## Ni7AgIn4 [Imm2]
MACE-MPA-0 (machine-learned potential) results
heat of formation: 0.0 eV atom⁻¹

## AlB2P2As [Imm2]
PBEsol+D3 results
remark: doubtful: it includes the strain energy of another functional's geometry
heat of formation: -0.2 eV atom⁻¹

## α-GaTe
PET-OMat (a learned potential that was trained on PBE), at its own relaxed structure and not DFT's results
heat of formation: -0.4 eV atom⁻¹
experiment: formation enthalpy -78 kJ/mol (298 K, calorimetry)

## Ca2Ag3Au2 [C2/m]
r2SCAN meta-GGA results
heat of formation: -0.5 eV atom⁻¹

## Ti2Ni3 [Cmcm]
GGA-PBEsol results
heat of formation: -0.4 eV atom⁻¹

## RaSrPd2O6 [P3m1]
r2SCAN meta-GGA results
heat of formation: -1.6 eV atom⁻¹

## ScAgO2 [P3m1]
MS-PBEl results
heat of formation: -2.2 eV atom⁻¹

## SrN3Br [P2_1/m]
HSE06 hybrid DFT results
remark: doubtful: it includes the strain energy of another functional's geometry
heat of formation: -0.8 eV atom⁻¹

## Sc2Se2Te [Immm]
r2SCAN meta-GGA results
heat of formation: -1.8 eV atom⁻¹

## Sn5Se6 [R-3m]
MACE-MPA-0 (machine-learned potential) results
remark: doubtful: it includes the strain energy of another functional's geometry
heat of formation: -0.4 eV atom⁻¹

## Sc3PdN [Cmcm]
r2SCAN meta-GGA results
heat of formation: -1.2 eV atom⁻¹

## ScNiPtZn [I-4m2]
r2SCAN meta-GGA results
heat of formation: -0.7 eV atom⁻¹